Computed values

Sr2OTe in No. 129 was studied in DFT-r2SCAN, where its entropy at 298.15 K equals 147.44 J/(mol K).

CaAg2Se2 in No. 164 was studied in DFT-r2SCAN, where its Cv (T = 50 K) equals 61.5 J/(mol K), its Cv (T = 100 K) equals 99.0 J/(mol K), its Cv (T = 200 K) equals 117.0 J/(mol K), its Cv (T = 298 K) equals 121.0 J/(mol K), its Cv (T = 600 K) equals 124.0 J/(mol K) and its Cv (T = 1000 K) equals 124.5 J/(mol K).

Within DFT-r2SCAN, Cu4Au3Zn4 in No. 71 is found to have an E_above_hull of 72 meV per atom, an energy of cohesion of 2.97 eV/atom, an electronic density of states at the Fermi level N(EF) of 0.24 per eV per atom, an unrenormalized Sommerfeld coefficient γ0 of 6.3 mJ/(mol K²), a crystal density of 11.96 g/cm3 and a ΔEf with SOC of -0.094 eV/atom.

rock-salt lead sulphide (PbS) was studied in r²SCAN+rVV10, where its bulk modulus without zero-point or thermal effects equals 61 GPa, its bulk modulus at 0 K equals 60 GPa, its bulk modulus at 300 K equals 56 GPa, its Cp(300 K) equals 50.8 J/(mol K) and its specific heat capacity at 300 K equals 0.212 J/g·K. Measurements on it find a bulk modulus of 52.9 GPa and a heat capacity of 49.5 J/(mol K) (298 K).

Within harmonic phonons (r²SCAN, with PBEsol's Born charges), GdY2Sc3O6(O2)3 in Cm is found to have a first phonon band gap edge ratio from r2SCAN (upper/lower, 1 when there is no gap) of 1.46, a DFT-r2SCAN zero point energy of 67.4 meV per atom, a vibrational contribution to the entropy at 298 K using the r²SCAN functional of 319 J/(mol K) and a harmonic heat capacity at 298 K by r2SCAN of 346 J/(mol K).

Within r²SCAN+rVV10, Ag2PtBr5 in No. 63 is found to have an E_above_hull of 53 meV per atom, an energy of cohesion of 2.83 eV/atom, an electronic density of states at the Fermi level N(EF) of 0.06 per eV per atom, an unrenormalized Sommerfeld coefficient γ0 of 1.12 mJ/(mol K²), a crystal density of 6.24 g/cm3 and a ΔEf with SOC of -0.340 eV/atom.

Mn2Pd3CuIn2 in R3m was studied in r²SCAN, harmonic, where its first phonon band gap edge ratio from r2SCAN (upper/lower, 1 when there is no gap) equals 1, its DFT-r2SCAN zero point energy equals 24.3 meV per atom and its vibrational contribution to the entropy at 298 K using the r²SCAN functional equals 312.8 J/(mol K).

Within r²SCAN+U, Ca2CoFeO6 in No. 2 is found to have an E_above_hull of 62 meV per atom, an electronic density of states at the Fermi level N(EF) of 0.04 per eV per atom, an unrenormalized Sommerfeld coefficient γ0 of 0.9 mJ/(mol K²) and a crystal density of 4.54 g/cm3.

Within PBEsol+DMFT, V3Mo2 in I4/mmm is found to have a γel of 14.785 mJ/(mol K²).

Pd2PtGa2 in Cmc21 was studied in DFT-r2SCAN, where its E_above_hull equals 55 meV per atom, its energy of cohesion equals 4.53 eV/atom, its electronic density of states at the Fermi level N(EF) equals 0.32 per eV per atom, its unrenormalized Sommerfeld coefficient γ0 equals 3.70 mJ/(mol K²), its crystal density equals 12.06 g/cm3 and its ΔEf with SOC equals -0.599 eV/atom.

Sc2Ni2Pd in P4/mbm was studied in DFT-r2SCAN, where its E_above_hull equals 94 meV per atom, its energy of cohesion equals 4.85 eV/atom, its electronic density of states at the Fermi level N(EF) equals 0.55 per eV per atom, its unrenormalized Sommerfeld coefficient γ0 equals 6.45 mJ/(mol K²) and its crystal density equals 6.68 g/cm3.

Within PBEsol+DMFT, CrFe5Zn2 in No. 139 is found to have a γel of 96.08 mJ/(mol K²).